[r2SCAN meta-GGA] tetragonal Ti5NbRu4 (P4/mmm, no. 123): volume of the conventional unit cell = 150.2 Å³, number of atoms in the cell = 10, volume per atom = 15.02 Å³
[B3LYP] α-manganese(II) molybdate: volume of the conventional unit cell = 709.9 Å³, number of formula units Z = 8